According to r2SCAN meta-GGA, Heusler AlRu$_{2}$Nb (+1.6% uniaxial strain along [001], other dimensions held) has a frequency of the lowest Γ-point optical mode (negative values denote imaginary frequencies) of 195.1 cm⁻¹.